Computed values

HfFeCo (space group Imma); r²SCAN; mean Bader atomic volume of hafnium 14.0 Å³; mean Bader atomic volume of iron 13.7 Å³; mean Bader atomic volume of cobalt 14.5 Å³
CaCu5Si (space group P4/mmm); r²SCAN; atomic volume 14.9 Å3/atom
HgZnPdF$_6$ (space group P$\bar{3}$1c); r²SCAN; formation enthalpy -1.83 eV/atom
Hf2PdGa (space group Amm2); r²SCAN; interband part of Im ε(ω) at a photon energy of 0.5 eV 45; interband part of Im ε(ω) at a photon energy of 0.75 eV 37; interband part of Im ε(ω) at a photon energy of 1 eV 43; interband part of Im ε(ω) at a photon energy of 1.25 eV 32; interband part of Im ε(ω) at a photon energy of 1.5 eV 21; interband part of Im ε(ω) at a photon energy of 2 eV 18